DFT results

Si₃BN₅ [R-3] / r2SCAN+rVV10 / unit cell volume (hexagonal axes) 1625 Å³ / number of atoms in the cell 162 / volume per atom 10.03 Å³
SrLaAg₂Ge₂ [P-3m1] / vdW-DF-cx (remark: doubtful: it relaxed to a cell whose proportions differ from the given one's by over 8%) / unit cell volume 145.4 Å³ / number of atoms in the cell 6
CaAl2Si2-type BaMg₂As₂ / RPBE / unit cell volume 142.1 Å³ / number of formula units Z 1 / volume per atom 28.41 Å³
tantalum monophosphide [P-6m2] / PBEsol / unit cell volume 30.98 Å³ / number of formula units Z 1
AlBNP [P3m1] / rev-vdW-DF2 / unit cell volume (8 atoms) 108.3 Å³
hexagonal lanthanum oxysulphide / BEEF-vdW / unit cell volume (5 atoms) 101.0 Å³ / volume per atom 20.19 Å³
YSc2InN [P4/mmm] / r2SCAN / unit cell volume 96.65 Å³ / number of formula units Z 1
SnIn₂Se₂Te₂ [R3m] / r2SCAN+rVV10 / unit cell volume (hexagonal axes) 596.5 Å³ / number of atoms in the cell 21